First-principles data

orthorhombic AsNO [I212121] | r²SCAN | unit cell volume 177.5 Å³ | number of formula units Z 4
hexagonal Ga5Si [P-62m] | PET-MAD-S 1.6 (machine-learned potential) | unit cell volume (Z = 1) 103.5 Å³
rhombohedral CaMgPI [R3m] | MACE-MPA-0+D3(BJ) (machine-learned potential) | unit cell volume (hexagonal axes) 308.2 Å³ | number of formula units Z 3
tetragonal RhSn4 [I41/acd] | r²SCAN | unit cell volume 930.8 Å³ | number of atoms in the cell 40
trigonal AuAg4In [P3m1] | GGA-PBEsol | unit cell volume 106.1 Å³ | number of formula units Z 1
ScBe2 [P6/mmm] | r²SCAN | unit cell volume 41.40 Å³ | number of formula units Z 1
Pt3RhCu2Al6 [I4mm] | r2SCAN+SOC | unit cell volume 329.8 Å³ | number of formula units Z 2
orthorhombic Mn3Ga2Si [Cmmm] | GGA-PBEsol | unit cell volume 146.6 Å³ | number of formula units Z 2 | volume per atom 12.22 Å³
BaAgO2 [P4/mmm] | HSE | unit cell volume 66.88 Å³ | number of atoms in the cell 4 | volume per atom 16.72 Å³
rock-salt ZrN [Fm-3m] | PET-OMat-S (machine-learned potential) | unit cell volume (Z = 4) 97.08 Å³
orthorhombic As3N5 [Imm2] | SevenNet-0 (machine-learned potential) | unit cell volume (16 atoms) 192.3 Å³
tetragonal BeCu2SiS4 [I-42m] | r2SCAN+D4 | unit cell volume 262.4 Å³ | number of atoms in the cell 16
tetragonal B2CTe [I-42d] | r²SCAN | unit cell volume (16 atoms) 184.4 Å³
In2PSb [R-3m] | BLYP | unit cell volume (hexagonal axes) 327.5 Å³ | number of atoms in the cell 12
rhombohedral BaTaP2 [R-3m] | r2SCAN+SOC | unit cell volume (hexagonal axes, 12 atoms) 268.8 Å³
monoclinic Ni5Sn [C2/m] | HSE | unit cell volume (12 atoms) 142.1 Å³
hexagonal LaIr2B3 [P6/mmm] | r²SCAN | unit cell volume 81.36 Å³ | number of formula units Z 1 | volume per atom 13.56 Å³
LuSH [P4/nmm] | r2SCAN+rVV10 | unit cell volume (Z = 2) 85.52 Å³
orthorhombic Sb2Te3 [Immm] | PET-MAD-S 1.6 (machine-learned potential) | unit cell volume (20 atoms) 638.7 Å³ | volume per atom 31.93 Å³
TiNb2CN2 [I4/mmm] | GGA-PBEsol | unit cell volume (12 atoms) 124.6 Å³
monoclinic MgGeO2(OH)2 [Pm] | HSE06+D3 | unit cell volume (Z = 1) 61.44 Å³
orthorhombic CdZnHg2STe3 [Amm2] | DFT-LDA | unit cell volume 475.2 Å³ | number of atoms in the cell 16
monoclinic BeCd2ZnTe4 [Cm] | HSE | unit cell volume 485.7 Å³ | number of atoms in the cell 16
orthorhombic TaCu6Al5 [Cmmm] | r2SCAN+SOC | unit cell volume (24 atoms) 320.8 Å³